GaCr4Te4Se4 in F-43m, #216 / SevenNet-0 (machine-learned potential) / unit-cell volume (52 atoms): 1367 Å³
InCdAgSe3 in Cm, #8 / r2SCAN+rVV10 / unit-cell volume (Z = 2): 335.4 Å³
CdPb5Se6 in C2/m / DFT (PBEsol) / unit-cell volume: 657.2 Å³ / number of formula units Z: 2
Pb3SSe2 in C2/c, #15 / r2SCAN meta-GGA / unit-cell volume: 684.8 Å³ / number of formula units Z: 4
BaSrZr2O6 in Cmcm / DFT (PBE) / unit-cell volume: 586.3 Å³ / number of formula units Z: 4 / volume per atom: 14.66 Å³
hexagonal dinickel silicide / r2SCAN meta-GGA / unit-cell volume (Z = 2): 63.90 Å³
ordered LiBr0.2I0.8 in I4/mmm, #139 / PBEsol+D3(BJ) / unit-cell volume: 469.0 Å³ / number of atoms in the cell: 20
ordered In0.5Ga0.5Te in I222, #23 / DFT (PBE) / unit-cell volume (16 atoms): 499.3 Å³